Li2HgBr4 (I-42m); PBEsol; cell volume: 397.6 Å³; number of atoms in the cell: 14
C3NbTa2 (Immm, no. 71); PBEsol; cell volume (12 atoms): 131.6 Å³